At the r²SCAN level, Rb₂K₂OsO₄ (C2/m, #12) shows a size of the K NMR quadrupolar coupling CQ of 5.06 MHz, a highest K NQR frequency of 2.72 MHz, an EFG Vzz (O) of -2.23 ×10²¹ V/m², a size of the O NMR quadrupolar coupling CQ of 1.38 MHz and a highest O NQR frequency of 0.407 MHz. According to r²SCAN, ZrNiRhAu (Pmmm, #47) has a size of the Ni NMR quadrupolar coupling CQ of 10.8 MHz, a highest Ni NQR frequency of 5.67 MHz, an EFG Vzz (Rh) of -9.66 ×10²¹ V/m² and a (Vxx − Vyy)/Vzz at the Rh site of 0.34. At the r²SCAN+rVV10 level, C8H16N2O12Se2V2 (P-1) shows a size of the V NMR quadrupolar coupling CQ of 4.65 MHz, a highest V NQR frequency of 0.995 MHz, an EFG Vzz (Se) of -34.3 ×10²¹ V/m² and a (Vxx − Vyy)/Vzz at the Se site of 0.09. According to r²SCAN+U, Ni₂NbBO₆ (Pnma, #62) has a size of the Nb NMR quadrupolar coupling CQ of 74.2 MHz, a highest Nb NQR frequency of 11.8 MHz, an EFG Vzz (B) of -0.63 ×10²¹ V/m², a (Vxx − Vyy)/Vzz at the B site of 0.96, a size of the B NMR quadrupolar coupling CQ of 0.616 MHz and a highest B NQR frequency of 0.352 MHz. According to r²SCAN, Sr₂PdGa₃Sn₄ (P4̄m2, #115) has a size of the Pd NMR quadrupolar coupling CQ of 50.5 MHz and a highest Pd NQR frequency of 15.1 MHz. At the r²SCAN level, SrSc₂In₃ (P4/mmm, #123) shows a size of the Sc NMR quadrupolar coupling CQ of 4.63 MHz and a highest Sc NQR frequency of 0.993 MHz. At the r²SCAN level, Ba2Pd2Sn (Immm) shows a size of the Pd NMR quadrupolar coupling CQ of 159 MHz, a highest Pd NQR frequency of 46.5 MHz, an EFG Vzz (Sn) of -9.04 ×10²¹ V/m² and a (Vxx − Vyy)/Vzz at the Sn site of 0.24. At the r²SCAN level, BaZn11Al (C2/m) shows a size of the Al NMR quadrupolar coupling CQ of 2.31 MHz and a highest Al NQR frequency of 0.625 MHz. At the r²SCAN+rVV10 level, InGe₂SbTe₅ (P3m1, #156) shows a size of the Sb NMR quadrupolar coupling CQ of 29.6 MHz and a highest Sb NQR frequency of 8.87 MHz. At the r²SCAN level, ScTiTa₂C₄ (P2/m, #10) shows a size of the Ti NMR quadrupolar coupling CQ of 5.32 MHz and a highest Ti NQR frequency of 1.02 MHz. According to r²SCAN, LaAsO₄ (I4₁/amd, #141) has a size of the As NMR quadrupolar coupling CQ of 25.3 MHz, a highest As NQR frequency of 12.6 MHz, an EFG Vzz (O) of 12.6 ×10²¹ V/m², a (Vxx − Vyy)/Vzz at the O site of 0.05, a size of the O NMR quadrupolar coupling CQ of 7.83 MHz and a highest O NQR frequency of 2.35 MHz. According to r²SCAN, ZrRuAu₂ (P4/mmm, #123) has a size of the Ru NMR quadrupolar coupling CQ of 79.5 MHz and a highest Ru NQR frequency of 23.8 MHz. According to r²SCAN, Ga₂Al₂Sn (P4/mbm, #127) has a size of the Al NMR quadrupolar coupling CQ of 3.19 MHz, a highest Al NQR frequency of 0.915 MHz, an EFG Vzz (Sn) of -10.9 ×10²¹ V/m² and a (Vxx − Vyy)/Vzz at the Sn site of 0.00. At the r²SCAN level, Ba₂LuReO₆ (Fm3̄m, #225) shows a size of the Lu NMR quadrupolar coupling CQ of 43.6 MHz, a highest Lu NQR frequency of 9.33 MHz, an EFG Vzz (O) of 2.81 ×10²¹ V/m², a (Vxx − Vyy)/Vzz at the O site of 0.08, a size of the O NMR quadrupolar coupling CQ of 1.74 MHz and a highest O NQR frequency of 0.521 MHz. According to r²SCAN, Ni₄ZnGa (C2/m, #12) has a size of the Ga NMR quadrupolar coupling CQ of 17.1 MHz and a highest Ga NQR frequency of 8.66 MHz. According to r²SCAN, Sr₂AmSbO₆ (P2₁/c, #14) has a size of the Sb NMR quadrupolar coupling CQ of 19.3 MHz and a highest Sb NQR frequency of 5.24 MHz. At the r²SCAN+U level, ZnNi₂F₆ (P4₂/mnm, #136) shows a size of the Ni NMR quadrupolar coupling CQ of 3.79 MHz and a highest Ni NQR frequency of 1.90 MHz. At the r²SCAN level, CaMgGa₂ (Pnma, #62) shows a size of the Mg NMR quadrupolar coupling CQ of 5.81 MHz and a highest Mg NQR frequency of 1.62 MHz. At the r²SCAN level, NaPF₆·H₂O (Pnna, #52) shows a size of the O NMR quadrupolar coupling CQ of 9.40 MHz and a highest O NQR frequency of 2.57 MHz. According to r²SCAN+U, CaV₂(HPO₄)(PO₄)₂ (P2₁/c, #14) has a size of the H NMR quadrupolar coupling CQ of 0.178 MHz and a highest H NQR frequency of 0.141 MHz. At the r²SCAN level, Hf₄CuGa (P4/mcc, #124) shows a size of the Cu NMR quadrupolar coupling CQ of 17.4 MHz, a highest Cu NQR frequency of 8.72 MHz, an EFG Vzz (Ga) of 7.39 ×10²¹ V/m², a (Vxx − Vyy)/Vzz at the Ga site of 0.00, a size of the Ga NMR quadrupolar coupling CQ of 30.5 MHz and a highest Ga NQR frequency of 15.3 MHz. At the r²SCAN level, Zr₄TiSiSb₂ (I4/mcm, #140) shows a size of the Ti NMR quadrupolar coupling CQ of 20.9 MHz, a highest Ti NQR frequency of 4.49 MHz, an EFG Vzz (Si) of 4.14 ×10²¹ V/m², a (Vxx − Vyy)/Vzz at the Si site of 0.00, an EFG Vzz (Sb) of 9.52 ×10²¹ V/m² and a (Vxx − Vyy)/Vzz at the Sb site of 0.94. According to r²SCAN, MgNi2Cu (I4/mmm) has a size of the Ni NMR quadrupolar coupling CQ of 4.34 MHz, a highest Ni NQR frequency of 2.17 MHz, an EFG Vzz (Cu) of -2.40 ×10²¹ V/m², a (Vxx − Vyy)/Vzz at the Cu site of 0.00, a size of the Cu NMR quadrupolar coupling CQ of 12.8 MHz and a highest Cu NQR frequency of 6.39 MHz. According to r²SCAN, SrGeSeO₆ (P312, #149) has a size of the Ge NMR quadrupolar coupling CQ of 8.44 MHz, a highest Ge NQR frequency of 1.41 MHz, an EFG Vzz (Se) of 0.73 ×10²¹ V/m², a (Vxx − Vyy)/Vzz at the Se site of 0.00, an EFG Vzz (O) of 13.9 ×10²¹ V/m² and a (Vxx − Vyy)/Vzz at the O site of 0.65.